Simulation summary

tetragonal In2ScTiO6 [I4/m]
functional: PBE
cell volume (Z = 2): 244.1 Å³
volume per atom: 12.21 Å³